At the GGA-PBEsol level, Ti2Ge in P-62m shows an electrical resistivity at 300 K of 34 μΩ-cm.

According to GGA-PBEsol, NiPt3 in Cmmm has an electrical resistivity at 300 K of 7 μΩ-cm.